[r²SCAN+U+rVV10] Ti3SeBr4Cl3 [P3]: local magnetic moment on Ti = 0.84 Bohr magnetons
[DFT (r2SCAN)] Ca3PdN [#51]: local magnetic moment on N = 0.05 Bohr magnetons
[DFT (r2SCAN)] Fe2Ni3Ir [#11]: local magnetic moment on Ir = 0.72 Bohr magnetons
[r²SCAN+rVV10] Ba8IrO2 [#12]: local magnetic moment on Ir = 0.03 Bohr magnetons
[DFT (r2SCAN)] TiFeRuIr [#216]: local magnetic moment on Ti = 0.06 Bohr magnetons, local magnetic moment on Fe = 3.48 Bohr magnetons, local magnetic moment on Ru = 0.78 Bohr magnetons, local magnetic moment on Ir = 0.50 Bohr magnetons
[r²SCAN+U] ScUF6 [#225]: local magnetic moment on U = 2.49 Bohr magnetons
[DFT (r2SCAN)] FeNi2Pt3 [#65]: local magnetic moment on Fe = 3.41 Bohr magnetons
[DFT (r2SCAN)] La3Co [#63]: local magnetic moment on Co = -0.08 Bohr magnetons
[DFT (r2SCAN)] RbKOsF6 [P312]: local magnetic moment on Os = 1.03 Bohr magnetons
[DFT (r2SCAN)] Fe3Rh [#225]: local magnetic moment on Rh = 1.00 Bohr magnetons
[DFT (r2SCAN)] MoCrFe4 [#216]: local magnetic moment on Mo = -0.92 Bohr magnetons, local magnetic moment on Cr = 2.90 Bohr magnetons, local magnetic moment on Fe = 2.59 Bohr magnetons
[DFT (r2SCAN)] CoRh4 [#166]: local magnetic moment on Co = 2.17 Bohr magnetons
[DFT (r2SCAN)] CoTi6N4 [#63]: local magnetic moment on Co = 0.70 Bohr magnetons
[r²SCAN+U] juangodoyite Na2Cu(CO3)2: local magnetic moment on Cu = 0.69 Bohr magnetons
[DFT (r2SCAN)] MgMoNi14 [P4/mmm]: local magnetic moment on Mo = -0.04 Bohr magnetons
[r²SCAN+U] Sr2FeRhO6 [#225]: local magnetic moment on Fe = 3.90 Bohr magnetons, local magnetic moment on Rh = 1.04 Bohr magnetons, local magnetic moment on O = 0.24 Bohr magnetons
[DFT (r2SCAN)] MnNi6Pt5 [#65]: local magnetic moment on Mn = 3.79 Bohr magnetons
[DFT (r2SCAN)] Zn2Pt2O7 [#227]: local magnetic moment on Zn = 0.04 Bohr magnetons, local magnetic moment on Pt = 0.23 Bohr magnetons
[r²SCAN+U] KLaFeAmO6 [#216]: local magnetic moment on Fe = 3.85 Bohr magnetons, local magnetic moment on Am = 4.11 Bohr magnetons
[r²SCAN+rVV10] K2Li2USe4 [#12]: local magnetic moment on U = 2.00 Bohr magnetons
[r²SCAN+U] CuMg30NiO32 [P4/mmm]: local magnetic moment on Cu = -0.72 Bohr magnetons, local magnetic moment on Ni = 1.69 Bohr magnetons
[DFT (r2SCAN)] TiW5Cr6 [#71]: local magnetic moment on Ti = -0.22 Bohr magnetons
[r²SCAN+rVV10] Ra2Cu2PuS5 [#12]: local magnetic moment on Cu = -0.09 Bohr magnetons, local magnetic moment on Pu = 4.17 Bohr magnetons
[DFT (r2SCAN)] PaFeCoH6 [#187]: local magnetic moment on Pa = -0.59 Bohr magnetons, local magnetic moment on Fe = 1.71 Bohr magnetons, local magnetic moment on Co = 0.33 Bohr magnetons